Simulation summary

Crystal  Symmetry  Case  Functional  Remark  Result
Pd2In(110) surface  C2/m, #12  7.4 Å film  HSE06  doubtful: it includes the strain energy of another functional's geometry  surface energy σ 1.4 J m-2
MgSiAsP  Cc, #9  -  HSE06  -  computed E_gap 1.9 eV
BaSr2Au2  P21/m, #11  -  r2SCAN  -  B_0 28 GPa
HfIn2  -  (010) film, about 14 Å thick, with Sn for the outermost In  PBEsol  -  work function 4.0 eV
Ti3MoMn4  P4/mmm, #123  -  r2SCAN  -  formation energy per atom -0.1 eV/atom
ZnAu2(SO4)4  Fdd2, #43  -  HSE06  -  computed E_gap 3.6 eV
Pt(111) deposited on Sb2Te3(0001)  -  -  r2SCAN+rVV10  -  smallest cross-interface atomic separation 2.53 Å; dipole potential step across the interface 1.22 eV
tetragonal potassium trifluorocuprate(II)  I4/mcm, #140  -  optB86b-vdW  -  computed smallest valence-to-conduction band separation at the same k-point 0.21 eV
Y2Co2In2C  C2/m  -  r2SCAN  -  average Bader charge of Y 1.71 e; average Bader charge of Co -0.27 e; average Bader charge of In -0.69 e; average Bader charge of C -1.49 e
ZrNbCN  P4/mmm, #123  -  BEEF-vdW  -  DOS within ~0.2 eV of E_F 0.386 states/eV per atom; mean Fermi velocity ⟨v_F⟩ 7.358 10⁵ m/s
ordered Ta0.5Nb0.5Pd  Pmmm, #47  -  r2SCAN  -  interband ε_2 at 3 eV 13; interband ε_2 at 5 eV 13
Ti2Co4AlCu  P4/mmm, #123  at 10 GPa  PBEsol+DMFT  -  maximum dynamically screened moment of a d shell in the paramagnetic state 0.090 μB; maximum equal-time d-shell moment 1.610 μB; quasiparticle mass enhancement 1.266
TlTaWO6  Ima2, #46  -  r2SCAN  -  single-axis rms displacement u_rms (Tl, 0 K) 0.055 Å; single-axis rms displacement u_rms (Ta, 0 K) 0.029 Å; single-axis rms displacement u_rms (W, 0 K) 0.028 Å; single-axis rms displacement u_rms (O, 0 K) 0.057 Å
CuGaSnSe4  I-4, #82  -  strained cells' stresses (r2SCAN)  -  longitudinal elastic stiffness given to AMSET 70 GPa
lithium ditungstate  P-1, #2  at 600 K  r2SCAN  -  lattice thermal conductivity 2.3 W/mK; isotopically pure lattice thermal conductivity 2.3 W/mK; phonon thermal conductivity for a grain size of 100 nm 1.9 W/mK; lattice thermal diffusivity 0.75 mm²/s; constant-volume heat capacity 3.03 MJ/(m³ K); specific-heat-weighted anharmonic phonon linewidth in percent of frequency 6.3
NaGeSbO5  C2/c, #15  at 600 K  r2SCAN  -  Λ_median of heat-carrying phonons 6.2 nm; median group velocity of heat-carrying phonons 2.9 km s⁻¹; thermal-conductivity-weighted median phonon lifetime 1.7 ps
single-layer PdSe2 contacted by NiSi2(110)  -  -  r2SCAN+rVV10  -  work of adhesion W_adh for rigid separation 0.510 J m-2; vertical distance between the monolayer and the surface 2.733 Å; WF of the contact 4.834 eV; E_vac(with sheet) − E_vac(without sheet) -0.082 eV
Cr6Pt  P4/mmm, #123  -  r2SCAN  -  total magnetic moment per atom 0.1 μB/atom
KNbO3  P4mm  -3% uniaxial strain along [001]  PBEsol  -  strain energy per atom 6.133 meV/atom; longitudinal stress in uniaxial tension (+) or compression (−) -5.838 GPa
Al2Ti7O15  C2/m, #12  -  r2SCAN  -  mass per unit volume 4.17 g/cm³; energy relative to competing phases 5 meV/atom; cohesive energy of the solid 6.70 eV/atom; density of states at the Fermi energy 0.28 per eV per atom
SrZn2GaGe  Imm2, #44  -  r2SCAN  -  450 nm reflectance 59 %; 550 nm reflectance 56 %; 633 nm reflectance 48 %; 650 nm reflectance 48 %
WPd2Ag  P4/mmm, #123  -  r2SCAN  -  wavelength at the reflectance minimum 480 nm; R at the reflectance dip 52 %
ordered YSb0.25As0.75  Pm-3m, #221  -  r2SCAN  -  polycrystalline shear wave velocity 3.039 km s⁻¹; Debye temperature (elastic) 337.7 K
lead tin tetrafluoride  Amm2, #38  -  SevenNet-0 (machine-learned potential)  -  atomic volume 18 A^3/atom